Simulation summary

Formula; Space group; Functional; Result
tetragonal Sc3GaAl2; P4/mmm; r2SCAN meta-GGA; "unit-cell volume (6 atoms) 113.8 Å³; volume per atom 18.96 Å³"
orthorhombic MnVSb2O8; Cmmm; SevenNet-l3i5 (machine-learned potential); unit-cell volume (Z = 2) 280.4 Å³
trigonal Ba18Dy7Ga5O36; P-3; HSE06 hybrid DFT; "unit-cell volume 1077 Å³; number of formula units Z 1"
cubic YbPb3; Pm-3m; DFT (PBEsol); "unit-cell volume 111.5 Å³; number of atoms in the cell 4; volume per atom 27.88 Å³"